Simulation summary

compound, space group, functional, Tc obtained from the isotropic Eliashberg equations with spin–orbit coupling (SOC) [K]
InPb3, No. 221, "isotropic Eliashberg theory in PBEsol, with spin-orbit coupling", 7.7